Calculated properties

Formula & Symmetry & Case & Theory & Result & experiment \\
\hline
TiNb$_{3}$Ga$_{4}$ & Pmm2 & +3% (001) biaxial strain & r2SCAN meta-GGA & lattice parameter a 3.634 angstrom; lattice constant b 3.859 angstrom; c-axis length 9.739 angstrom; mass density 7.362 g/cm^3; average nearest-neighbor distance 2.567 angstrom; distance from niobium to the closest atom in its first coordination shell 2.632 angstrom & - \\
xenon & Fm$\bar{3}$m & at 4 gigapascals & HSE06+D3 & lattice parameter a 5.561 angstrom; mass density 5.071 g/cm^3; average nearest-neighbor distance 3.932 angstrom; shortest distance between xenon and a neighbouring atom 3.932 angstrom & Xe (fcc, Fm-3m) at ambient pressure: density 3.77 g/cm³ \\